hexagonal antiperovskite Ba3BiN
functional: r²SCAN+rVV10
Ba RMS displacement per axis at 0 K: 0.044 Å
Bi RMS displacement per axis at 0 K: 0.040 Å
N RMS displacement per axis at 0 K: 0.068 Å

Sr-åkermanite (strontium magnesium disilicate), point defect V_{Mg}⁰, Mg-rich growth conditions
functional: r2SCAN
change in total magnetic moment: 0.0 Bohr magnetons

RbGeBr3 (rubidium germanium bromide) (Pna21)
functional: r²SCAN+rVV10
absolute value of eQV_zz/h at the germanium nucleus: 19.3 MHz
highest Ge NQR frequency: 3.20 MHz

α-PbBiVO5
functional: r2SCAN
principal EFG component V_zz at the V site: -1.77 ×10²¹ V/m²
V-site field-gradient asymmetry parameter: 0.95
absolute value of eQV_zz/h at the vanadium nucleus: 2.22 MHz
highest V NQR frequency: 0.430 MHz

CdHg6Te7 (R3m), on the lattice of MgHg6Te7
functional: r2SCAN
remark: without LO-TO splitting
highest phonon wavenumber at q = 0 (without LO–TO splitting): 149 cm-1

Li3Sc3RhO8 (R-3m)
functional: r2SCAN
energy above the convex hull: 74 meV atom⁻¹
cohesive energy: 5.71 eV/atom
crystal density: 4.03 g/cm3

TaNb3C4 (Pm-3m)
functional: WC
computed band gap: 0.00 eV

Ni8Ge2B3 (Pmmn)
functional: PBEsol
total e–ph coupling constant: 0.16
Σλ_ν/λ for the three lowest phonon branches (ν = 1–3): 13 %
T_c: 0.00 K
T_c^aniso: 0.00 K
renormalized Sommerfeld coefficient γ_0(1 + λ_ep): 8.5 mJ/(K² mol of formula units)
spin-summed density of states at the Fermi energy: 0.24 per eV per atom

BiSb3Te6 (Cm)
functional: r²SCAN+rVV10 and r²SCAN
elastic constant C11: 33.7 GPa
elastic constant C12: 16.2 GPa
elastic constant C13: 20.8 GPa
elastic constant C22: 75.1 GPa
elastic constant C23: 21.6 GPa
elastic constant C33: 68.6 GPa

Sr2Au3Zn2 (Cmcm)
functional: r2SCAN
ρλ along the worst axis: 21.3 ×10⁻¹⁶ Ω m²

CuInHfSe2S (Cmcm)
functional: r2SCAN
mean net atomic charge of Cu from Bader analysis: 0.39 e
mean net atomic charge of In from Bader analysis: 0.74 e
mean net atomic charge of Hf from Bader analysis: 2.10 e
mean net atomic charge of Se from Bader analysis: -1.04 e
mean net atomic charge of S from Bader analysis: -1.15 e

D019 WIr3, temperature: 600 K
functional: r2SCAN
median free path ℓ of the phonons that carry heat: 16 nm
median group velocity of heat-carrying phonons: 1.7 km s⁻¹
median τ of heat-carrying phonons: 9.8 ps

PuO2Cl2 (Pnma)
functional: r2SCAN
energy above the convex hull: 0.0 meV atom⁻¹
cohesive energy: 4.52 eV/atom
crystal density: 5.33 g/cm3
heat of formation with spin-orbit effects included: -2.271 eV/atom

Nb2Fe (I4/mmm)
functional: RPA@PBEsol
remark: doubtful: it includes the strain energy of another functional's geometry
enthalpy of formation: 0.04 eV/atom

Mo2CrIr5 (Amm2)
functional: r²SCAN + spin-orbit coupling
anisotropy energy E_ani: 1.2 meV per magnetic atom

TiRh4Zn2Si (P4/mmm)
functional: r2SCAN
mean net atomic charge of Ti from Bader analysis: 1.54 e
mean net atomic charge of Rh from Bader analysis: -0.77 e
mean net atomic charge of Zn from Bader analysis: 0.41 e
mean net atomic charge of Si from Bader analysis: 0.72 e